{"compound": "Sr2Pd4Sn3", "space_group": "Cmce", "method": "r²SCAN", "first-neighbor distance r(Pd–Sn) [angstrom]": 2.74, "first-neighbor distance r(Sr–Pd) [angstrom]": 3.02}
{"compound": "Y3CuGeS7", "space_group": "P63", "method": "r²SCAN", "first-neighbor distance r(Ge–S) [angstrom]": 2.19, "first-neighbor distance r(Cu–S) [angstrom]": 2.22, "first-neighbor distance r(Y–S) [angstrom]": 2.74}
{"compound": "ScPd6Sb", "space_group": "P4/mmm", "method": "r²SCAN", "Pd–Pd nearest-neighbor distance [angstrom]": 2.78, "first-neighbor distance r(Pd–Sb) [angstrom]": 2.81, "first-neighbor distance r(Sc–Pd) [angstrom]": 2.81}
{"compound": "C2H9Cl2N5", "space_group": "P21/c", "method": "r²SCAN+rVV10", "first-neighbor distance r(H–N) [angstrom]": 1.01, "first-neighbor distance r(C–N) [angstrom]": 1.31, "first-neighbor distance r(H–Cl) [angstrom]": 2.06}